r²SCAN predicts that cubic Laves phase PuNi2 has a net magnetic moment of 0.00 μB/formula unit.
r²SCAN gives B2 C1 Rh2 Sc1 (I4/mmm) a M_tot of 0.00 μB per formula unit.
r²SCAN gives SrCaMg2Si2 (P4/nmm) a M_tot of 0.00 μB per formula unit.
r2SCAN+rVV10 gives SnV2I6 (P-31m) (remark: the magnetic order is undecided) a net magnetisation per formula unit of 6.00 Bohr magnetons.
revTPSS gives Fe1 Nb1 Ti1 (Imma) (remark: another spin order may be lower) a total spin moment of 0.95 μB/formula unit.
r²SCAN gives Al4 Fe3 Ni1 (P4/mmm) a total magnetic moment per formula unit of 2.29 μB.
HSE gives As7 Be4 Sb1 Si4 (P1) a magnetic moment per formula unit of 0.00 μB.
GGA-PBE predicts that rock-salt BaO has a total magnetic moment of 0.00 μB per formula unit.
r²SCAN gives As1 Lu1 Se1 (Pnma) a net magnetic moment of 0.00 μB/formula unit.
r²SCAN gives Am7 O12 (R-3) a magnetic moment per formula unit of 39.00 μB.
r²SCAN predicts that SmThCN (R3m) (remark: 4f moments left out) has a M_tot of 0.00 μB per formula unit.
GGA-PBEsol gives Co1 Mn1 Ni1 Pd1 (C2/m) (remark: another spin order may be lower) a total spin moment of 3.37 μB/formula unit.
r²SCAN gives Ac2 Mg1 Mn1 S5 (Cmc21) a magnetic moment of 0.00 μB/formula unit.
r2SCAN+rVV10 gives LiPu2Cl6 (P21/c) a magnetic moment of 11.00 μB/formula unit.
r2SCAN+rVV10 gives Cs1 O10 Y10 (I4/mmm) (remark: the magnetic order is undecided) a magnetic moment of 0.36 μB per formula unit.
HSE predicts that Ag1 Co8 Ni1 Pt2 (P2/m) (remark: another spin order may be lower) has a total magnetic moment of 18.18 μB/formula unit.
r²SCAN predicts that Ir1 Rh1 Si2 (P21/m) has a magnetic moment per formula unit of 0.00 μB.
GGA-PBEsol gives Al1 Cu4 Fe2 In7 (C2) (remark: another spin order may be lower) a magnetic moment of 2.45 μB/formula unit.
WC gives Co2 Fe1 Ge1 (P4/mmm) a total magnetic moment of 5.20 μB/formula unit.
SOGGA predicts that Au1 Ir1 Ni6 (P4/mmm) (remark: another spin order may be lower) has a magnetic moment of 3.07 μB/formula unit.
GGA-PBEsol predicts that tetrataenite (NiFe) has a total magnetic moment of 3.17 μB/formula unit.
HSE06+D3 gives Sb2 Te3 (Pnma) a magnetic moment of 0.00 μB per formula unit.
GGA-PBEsol predicts that Fe2 Mn2 Ni1 Pd3 (F222) (remark: another spin order may be lower) has a total spin moment per formula unit of 14.89 μB.
GGA-PBEsol gives Co1 Cu1 Ni2 (P4/mmm) a total magnetic moment of 2.69 μB/formula unit.